Calculated properties

With r²SCAN, we obtain for AlBe2CuO4 (space group P-3m1, no. 164) a bulk elastic modulus of 206 GPa.
Calculations on a self-localized hole in orthorhombic inverse perovskite Ca3SiO (space group Pnma, no. 62) with r²SCAN (remark: no self-trapped carrier was found) yield a trapping energy of 0.00 eV.
With GW (G0W0 from r²SCAN), we obtain for melilite-type ZnCa2Ge2O7 a calculated band gap of 6.0 eV.
Calculations on Cu(001) deposited on baddeleyite-structured HfO2(−111) with r²SCAN+rVV10 (remark: this method failed a lab check: a work of adhesion's change between two substrates) yield an ideal work of separation (W_sep) of 1.09 J m-2, a metal–substrate work of adhesion Wa (not exceeding 2σ_metal) of 1.09 J m-2 and a contact angle (CA) of 117 °.